Compound	Symmetry	System	Method	Remark	Result
SrAuAg	P-6m2	-	optB88-vdW	-	D(E) averaged from about 0.2 eV below to about 0.2 eV above EF 0.329 states/eV per atom; mean magnitude of the group velocity on the Fermi surface 7.534 10⁵ m/s; shear modulus (VRH average) 17.45 GPa; aggregate Young's modulus Y (VRH) 46.77 GPa; elastic constant C11 94.39 GPa; elastic constant C12 67.14 GPa
Pd5Au(010) surface	C2/m	16.6 Å thin film	mBEEF	doubtful	D(E) averaged from about 0.2 eV below to about 0.2 eV above EF 1.774 states/eV per atom
Ti2ZrS4Se2	P3m1	-1% (0001) biaxial strain	r²SCAN+D3(BJ)	-	D(E) averaged from about 0.2 eV below to about 0.2 eV above EF 0.128 states/eV per atom; strain-induced change in total energy 2.184 meV/atom; average in-plane stress (tensile positive) -1.582 GPa
Mo6RuCu	Pm-3	-	BLYP	-	D(E) averaged from about 0.2 eV below to about 0.2 eV above EF 1.101 states/eV per atom